DFT results

Hf2ZrNbWC5 (R3m) | r²SCAN | volume of the conventional unit cell (hexagonal axes) 353.4 Å³ | number of atoms in the cell 30
GaAl3N3P (Amm2) | BEEF-vdW | conventional cell volume 209.3 Å³ | number of formula units Z 2
tetragonal Pr4Ni3O10 | r2SCAN+U | unit cell volume (34 atoms) 404.9 Å³ | volume per atom 11.91 Å³
LaMnO3 (Pm-3m) | PBE | unit cell volume 59.91 Å³ | number of formula units Z 1
K2Ga3 (I4/mmm) | r²SCAN | cell volume V (20 atoms) 546.2 Å³
NaPdPS4 (I4/mcm) | PBEsol | cell volume V 646.7 Å³ | number of formula units Z 4 | volume per atom 23.10 Å³
YGaAl2N4 (P3m1) | PW91 | unit-cell volume 101.7 Å³ | number of formula units Z 1 | volume per atom 12.71 Å³
HfTiRhAg3 (P4mm) | r²SCAN | conventional cell volume (6 atoms) 102.4 Å³
TiFeAs (P4/nmm) | r²SCAN | unit cell volume (6 atoms) 85.92 Å³
V4CrRh (Cmmm) | r²SCAN | unit cell volume (Z = 2) 155.6 Å³
ScAlN2 (P-4m2) | MS2 | cell volume V 49.72 Å³ | number of formula units Z 1
CdCoO2 (R-3m) | PBEsol | unit cell volume (hexagonal axes) 131.0 Å³ | number of formula units Z 3 | volume per atom 10.92 Å³
RbCdSbCl6 (P312) | PBEsol | unit-cell volume (9 atoms) 290.6 Å³
ZnCd5O6 (P31m) | r²SCAN | cell volume (12 atoms) 185.1 Å³ | volume per atom 15.42 Å³
Sc2Hf3N4 (P-3m1) | PBEsol | cell volume 112.8 Å³ | number of atoms in the cell 9
In3I2Br (Cmcm) | r²SCAN | volume of the conventional unit cell (24 atoms) 870.2 Å³
SC16 GaAs | GFN1-xTB (tight binding) | cell volume V 353.3 Å³ | number of formula units Z 8 | volume per atom 22.08 Å³
Ca (P63/mmc) | PBEsol | volume of the conventional unit cell (4 atoms) 162.7 Å³
Cs2CeI3Br3 (P1) | SOGGA | unit-cell volume (9 atoms) 363.0 Å³ | volume per atom 40.33 Å³
LaWO4 (Cmc21) | r²SCAN | conventional cell volume 325.4 Å³ | number of formula units Z 4
YFeInGaN4 (Pmn21) | r²SCAN | cell volume V (Z = 10) 1053 Å³
zinc-blende SiGe (F-43m) | MACE-MPA-0 (machine-learned potential) | unit cell volume 173.6 Å³ | number of atoms in the cell 8
LaNiCuSi (P63mc) | r²SCAN | cell volume (Z = 2) 144.6 Å³
Ca4SbSe2Cl (I4/mmm) | MACE-MPA-0 (machine-learned potential) | unit cell volume 451.7 Å³ | number of atoms in the cell 16
Hg5S4Te (I-4m2) | r²SCAN | volume of the conventional unit cell (20 atoms) 558.1 Å³
Ta5N3 (P31m) | r²SCAN | cell volume (24 atoms) 304.3 Å³
YHfNi (P4/nmm) | MACE-MPA-0 (machine-learned potential) | conventional cell volume 130.9 Å³ | number of atoms in the cell 6 | volume per atom 21.82 Å³
TiOF (R-3m) | PBEsol | conventional cell volume (hexagonal axes, 18 atoms) 178.2 Å³
TiV2O4 (Imma) | MACE-MPA-0 (machine-learned potential) (remark: doubtful) | volume of the conventional unit cell 320.6 Å³ | number of atoms in the cell 28 | volume per atom 11.45 Å³
defect chalcopyrite ZnGa2S4 (I-4) | PBEsol | unit cell volume 285.1 Å³ | number of formula units Z 2
KLaTcO4 (P4/nmm) | r²SCAN | volume of the conventional unit cell 212.9 Å³ | number of formula units Z 2
AlCoRuNi (Pmmm) | r²SCAN (remark: doubtful) | volume of the conventional unit cell 49.25 Å³ | number of atoms in the cell 4